Calculated properties

With r²SCAN+DMFT at 600 K with U = 4.3 eV, we obtain for the magnesium molybdenum oxide MgMo2O4 [Fd-3m] (u: 4.3, double counting: following, bands: r2scan, kelvin: 600) a spectral weight on magnetic ions normalised to the total at the poorer edge of the DMFT energy gap, assigned 0 if there is no gap or a broad band sets it of 83 %. With r²SCAN+DMFT at 600 K with a fixed double counting, we obtain for the gadolinium chromium nickel silicide Gd2CrNiSi4 [Pmmn] (double counting: fixed, bands: r2scan, kelvin: 600) a spectral weight on magnetic ions normalised to the total at the poorer edge of the DMFT energy gap, assigned 0 if there is no gap or a broad band sets it of 0.00 %. Calculations on the manganese germanide Mn2Ge [P6_3/mmc] with r²SCAN+DMFT at 600 K with a fixed double counting yield a spectral weight on magnetic ions normalised to the total at the poorer edge of the DMFT energy gap, assigned 0 if there is no gap or a broad band sets it of 0.00 % and an average long-lived magnetic moment of the Mn atoms from DMFT of 2.86 Bohr magnetons. Calculations on the zirconium niobium carbide ZrNb2C2 [Immm] with PBEsol+DMFT at 600 K with a fixed double counting yield a spectral weight on magnetic ions normalised to the total at the poorer edge of the DMFT energy gap, assigned 0 if there is no gap or a broad band sets it of 0.00 %. Calculations on the Fe-Co-Al compound Fe6CoAl [P4/mmm] with r²SCAN+DMFT at 600 K with a fixed double counting yield a spectral weight on magnetic ions normalised to the total at the poorer edge of the DMFT energy gap, assigned 0 if there is no gap or a broad band sets it of 0.00 % and an average long-lived magnetic moment of the Fe atoms from DMFT of 1.63 Bohr magnetons. With PBEsol+DMFT at 600 K with a fixed double counting, we obtain for Sc4CoPd3Bi4 [P-43m] (double counting: fixed, bands: pbesol, kelvin: 600) a spectral weight on magnetic ions normalised to the total at the poorer edge of the DMFT energy gap, assigned 0 if there is no gap or a broad band sets it of 0.00 %. With PBEsol+DMFT at 600 K with a fixed double counting, we obtain for Nb10C7 [C2/m] a spectral weight on magnetic ions normalised to the total at the poorer edge of the DMFT energy gap, assigned 0 if there is no gap or a broad band sets it of 0.00 %. Calculations on the scandium vanadium chromium germanide Sc2VCr2Ge4 [Pnma] (j: 0.63, double counting: fixed, bands: pbesol, kelvin: 600) with PBEsol+DMFT at 600 K with J = 0.63 eV and a fixed double counting yield a spectral weight on magnetic ions normalised to the total at the poorer edge of the DMFT energy gap, assigned 0 if there is no gap or a broad band sets it of 0.00 %.